DFT results

## tricopper germanide (Pm-3m)
hybrid DFT (HSE06) results
cell volume V: 50.96 Å³
number of atoms in the cell: 4
volume per atom: 12.74 Å³

## Ba4As2S (Fd-3m)
hybrid DFT (HSE06) results
cell volume V (Z = 8): 2462 Å³

## In2SeS (P-6m2)
rev-vdW-DF2 results
cell volume V: 227.1 Å³
number of atoms in the cell: 8

## Nb3W2Mo3 (Immm)
DFT (PBEsol) results
cell volume V: 258.3 Å³
number of formula units Z: 2

## NaPrCl4 (sodium praseodymium chloride) (P3)
r2SCAN+rVV10 results
cell volume V (18 atoms): 418.9 Å³

## Co3Sn2AgIn2 (R3m)
hybrid DFT (HSE06) results
remark: doubtful: the cell isn't fully relaxed
cell volume V (hexagonal axes): 460.7 Å³
number of atoms in the cell: 24
volume per atom: 19.19 Å³

## MoWO6 (molybdenum tungsten oxide) (P4mm)
DFT (r2SCAN) results
cell volume V (8 atoms): 112.5 Å³

## Pt6Ni5Si (platinum nickel silicide) (Cmmm)
DFT (PBEsol) results
cell volume V: 309.3 Å³
number of atoms in the cell: 24

## Li3NbO3 (C2/m)
DFT (r2SCAN) results
cell volume V: 267.7 Å³
number of formula units Z: 4

## Mn2Fe3AlS8 (R-3m)
r2SCAN+rVV10 results
cell volume V (hexagonal axes, Z = 3): 761.8 Å³

## TiO2(N2O4) (P-1)
r2SCAN+U+rVV10 results
cell volume V (36 atoms): 446.4 Å³

## Swarts reagent (Ama2)
hybrid DFT (HSE06) results
cell volume V (Z = 4): 286.4 Å³

## Zr6FeCu5 intermetallic (Immm)
DFT (PBEsol) results
cell volume V (24 atoms): 396.5 Å³

## LiF (Fm-3m)
SCAN results
cell volume V (Z = 4): 63.36 Å³

## La4PtIn3 intermetallic (Pmm2)
hybrid DFT (HSE06) results
cell volume V (8 atoms): 247.5 Å³
volume per atom: 30.93 Å³

## Cs2NbI6 (cesium niobium iodide) (Fm-3m)
PET-OMAD-S (machine-learned potential) results
cell volume V: 1444 Å³
number of formula units Z: 4
volume per atom: 40.10 Å³